Simulation summary

DFT-HSE06 gives Al$_4$As$_4$GaSb (Cm, No. 8) a conventional cell volume of 481.9 Å³ and a number of formula units Z of 2.
HSEsol gives Al$_{15}$Cu$_{16}$S$_{16}$SbSe$_{16}$ (C2, No. 5) a conventional cell volume of 2545 Å³ and a number of atoms in the cell of 128.
DFT-r2SCAN predicts that the Sr-Ag-Zn compound Sr$_2$AgZn (Fm-3m, No. 225) has a conventional cell volume of 471.4 Å³ and a number of atoms in the cell of 16.
DFT-PBEsol predicts that SrCa2Bi2 (P-3m1) has a conventional cell volume of 184.1 Å³ and a number of formula units Z of 1.
r2SCAN+rVV10 gives AlGeNaSe$_3$ (P2$_1$/m, No. 11) a conventional cell volume of 274.9 Å³ and a number of formula units Z of 2.
DFT-PBEsol predicts that In3Al2As5 (Imm2) has a conventional cell volume of 517.0 Å³ and a number of atoms in the cell of 20.
SevenNet-0 (machine-learned potential) predicts that Nb3VSi2C2 (P3m1) has a conventional cell volume (Z = 1) of 108.9 Å³ and a volume per atom of 13.61 Å³.
DFT-r2SCAN gives Sc3AuGa3Si2 (P-62m) a conventional cell volume (9 atoms) of 156.5 Å³.
PET-MAD-S 1.6 (machine-learned potential) gives Ba2CuSe3 (P-6) a conventional cell volume of 235.9 Å³ and a number of atoms in the cell of 6.
PET-MAD-S 1.6 (machine-learned potential) gives the Cs-Li-Bi compound CsLi$_5$Bi$_2$ (P3m1, No. 156) a conventional cell volume of 228.8 Å³, a number of formula units Z of 1 and a volume per atom of 28.60 Å³.
DFT-r2SCAN predicts that GeN$_2$Zn (I-42d, No. 122) has a conventional cell volume (16 atoms) of 181.1 Å³ and a volume per atom of 11.32 Å³.
DFT-PBEsol gives the Sc-Pt-Zn compound Sc$_3$Pt$_4$Zn$_2$ (C2/m, No. 12) a conventional cell volume (18 atoms) of 297.2 Å³.
r2SCAN+rVV10 gives ScTa$_2$S$_6$ (scandium tantalum sulfide) (C2/m, No. 12) a conventional cell volume of 371.2 Å³, a number of formula units Z of 2 and a volume per atom of 20.62 Å³.
DFT-HSE06 gives CSi$_3$ (Pmmn, No. 59) a conventional cell volume (8 atoms) of 117.9 Å³.
DFT-r2SCAN gives WC-type BRu a conventional cell volume (2 atoms) of 20.16 Å³.
MACE-MPA-0 (machine-learned potential) gives the Th-Ir-Cd compound ThIrCd (P-62m, No. 189) a conventional cell volume (9 atoms) of 203.1 Å³.